Simulation summary

| formula | space group | functional | remark | TO phonon at Γ [cm⁻¹] | measured |
|---|---|---|---|---|---|
| CdO | Fm-3m | BLYP | - | 204 | zone-centre TO phonon = 270 cm⁻¹ (cubic) |
| yttrium orthovanadate (YVO<sub>4</sub>) | I4<sub>1</sub>/amd, No. 141 | HSEsol | the highest polar mode's | 846 | - |
| nickel oxide (NiO) | Fm-3m, No. 225 | RPBE | - | 308 | zone-centre TO phonon = 401 cm⁻¹ (298 K, infrared absorption) |